Simulation summary

## MgCu3O4 in Pm, No. 6
PBEsol results
unit cell volume (Z = 1): 88.97 Å³

## SrTi4V3O12 in C2/m, No. 12
r²SCAN+U results
unit cell volume: 472.0 Å³
number of formula units Z: 2
volume per atom: 11.80 Å³

## Ag2Se in Cmcm, No. 63
PBEsol results
unit cell volume (Z = 4): 260.1 Å³

## PbF2 in P4/nmm, No. 129
r²SCAN results
unit cell volume (Z = 2): 93.66 Å³

## Ge2Mg2S3Te in Cm, No. 8
PBEsol results
unit cell volume: 330.2 Å³
number of formula units Z: 2

## LiCuHgPbTe4 in I-4
HSE06 results
volume of the conventional unit cell: 517.0 Å³
number of formula units Z: 2
volume per atom: 32.31 Å³

## TaVAu6 in Cmmm, No. 65
HSEsol results
unit-cell volume: 266.9 Å³
number of formula units Z: 2

## chalcopyrite CuTlSe2
r²SCAN results
unit cell volume: 411.4 Å³
number of formula units Z: 4

## Mn5Si3-type Y5Si3
PET-MAD (a learned potential that was trained on r²SCAN), at its own relaxed structure and not DFT's results
unit cell volume (Z = 2): 397.3 Å³

## SrGe(BO3)2 in R-3, No. 148
r²SCAN results
unit cell volume (hexagonal axes): 324.6 Å³
number of atoms in the cell: 30
volume per atom: 10.82 Å³

## Zr3Nb2Sn2Si in I4/m, No. 87
r²SCAN results
unit cell volume: 635.2 Å³
number of atoms in the cell: 32
volume per atom: 19.85 Å³

## NiRu3Al4 in P4/mmm, No. 123
r²SCAN results
unit cell volume (8 atoms): 103.4 Å³

## AlSb in F-43m, No. 216
RPBE results
unit cell volume (Z = 4): 247.9 Å³
volume per atom: 30.98 Å³

## Fe6Cd2CN in P4/mmm, No. 123
SevenNet-0 (machine-learned potential) results
cell volume (10 atoms): 116.5 Å³

## In2Al2NP3 in Pmm2, No. 25
r²SCAN results
cell volume V: 159.7 Å³
number of atoms in the cell: 8
volume per atom: 19.96 Å³

## cubic BaTiO3
PBE results
conventional cell volume (5 atoms): 64.93 Å³